{"formula": "PbPSe₃", "sg": "P2₁/c", "xc": "DFT (PBE)", "cell volume V [Å³]": 548.5, "number of formula units Z": 4, "volume per atom [Å³]": 27.43}